CoNiSi4 in P4/mmm
functional: MACE-MPA-0 (machine-learned potential)
cell volume V (6 atoms): 78.82 Å³
volume per atom: 13.14 Å³

Ni2SiO4 in Fd-3m
functional: r2SCAN+U, at 300 K with vibrations
volume of the conventional unit cell: 528.6 Å³
number of atoms in the cell: 56

Mo2TaNb in No. 65
functional: DFT (PBE)
unit cell volume: 135.2 Å³
number of formula units Z: 2
volume per atom: 16.90 Å³

AgV5 in No. 65
functional: r2SCAN+SOC
cell volume: 166.3 Å³
number of formula units Z: 2